First-principles data

lithium beryllium antimonide (LiBeSb) (P63mc, No. 186) by HSE06 hybrid DFT -> magnetic moment per formula unit 0.00 μB
UOS (P4/nmm, No. 129) by r2SCAN meta-GGA (remark: other calculations of this phase find no net moment) -> magnetic moment per formula unit 2.00 μB
strontium lead ruthenium oxide (Sr2PbRuO6) (P4/mmm, No. 123) by DFT-LDA (remark: another spin order may be lower) -> magnetic moment per formula unit 2.12 μB
hexagonal CrH (P63/mmc, No. 194) by HSE06 hybrid DFT (remark: in its own antiferromagnetic order) -> magnetic moment per formula unit 0.00 μB
sodium terbium hafnium oxide (Na3TbHfO5) (P21/c, No. 14) by r2SCAN meta-GGA (remark: 4f moments left out) -> magnetic moment per formula unit 0.00 μB
vanadium chromium boride (V2CrB6) (P6/mmm, No. 191) by r2SCAN meta-GGA (remark: the magnetic order is undecided) -> magnetic moment per formula unit 1.49 μB
MnNb2O6 (C2/m) by MVS (remark: other calculations of this phase find no net moment) -> magnetic moment per formula unit 5.00 μB
Co-Pt-Al compound CoPtAl2 (P4/mmm, No. 123) by DFT (PBE) -> magnetic moment per formula unit 0.76 μB
VPt3S2Se6 (Pm) by r²SCAN+D3(BJ) (remark: another spin order may be lower) -> magnetic moment per formula unit 1.45 μB
LaHfFe2 (Pmm2) by r2SCAN meta-GGA (remark: the magnetic order is undecided) -> magnetic moment per formula unit 0.00 μB
cesium silver vanadium sulfide (Cs2AgVS4) (Fddd, No. 70) by r2SCAN meta-GGA -> magnetic moment per formula unit 0.00 μB
Pd-Ni compound PdNi5 (P-62m, No. 189) by DFT (PBEsol) (remark: another spin order may be lower) -> magnetic moment per formula unit 3.59 μB
Hf-Au compound HfAu2 (I4/mmm, No. 139) by PBE+D3 -> magnetic moment per formula unit 0.00 μB
Y-Co-Al compound Y3Co13Al2 (Cmmm, No. 65) by r2SCAN meta-GGA -> magnetic moment per formula unit 7.54 μB
Ba3SeO6 (R-3, No. 148) by r²SCANh -> magnetic moment per formula unit 0.00 μB
manganese iron silicide (Mn5FeSi2) (P4/mmm, No. 123) by r2SCAN meta-GGA (remark: the magnetic order is undecided) -> magnetic moment per formula unit 8.38 μB
vanadium molybdenum germanide (VMoGe4) (P6222, No. 180) by DFT (PBE) -> magnetic moment per formula unit 0.37 μB
lithium nickel rhodium hydride (Li2Ni6RhH9) (P-3m1, No. 164) by r2SCAN meta-GGA -> magnetic moment per formula unit 0.00 μB
barium manganese fluoride (BaMn23F48) (P1, No. 1) by r²SCAN+U -> magnetic moment per formula unit 5.00 μB
niobium rhodium gallium antimonide (Nb2Rh2GaSb) (I-42d, No. 122) by r2SCAN meta-GGA -> magnetic moment per formula unit 0.00 μB
Y3Mn3ZnGa2 (P-62m) by r2SCAN meta-GGA -> magnetic moment per formula unit 0.00 μB
lutetium vanadium oxide (LuVO4) (Cmcm, No. 63) by r2SCAN meta-GGA -> magnetic moment per formula unit 0.00 μB
Hf-Ni-Au compound Hf4Ni3Au (Amm2, No. 38) by r2SCAN meta-GGA -> magnetic moment per formula unit 0.00 μB
sodium yttrium manganese oxide (Na3Y2MnO6) (C2/m, No. 12) by r²SCAN+U -> magnetic moment per formula unit 4.00 μB